DFT results

Compound  Symmetry  Case  Method  Maximum local magnetic moment (r2SCAN+U+V) [Bohr magnetons]
FeOCl  Pmmn  element: Fe  r2SCAN+U+V (U and V by linear response)  3.95
FeB2O3F2  P2/c  element: Fe  r2SCAN+U+V (U and V by linear response)  3.48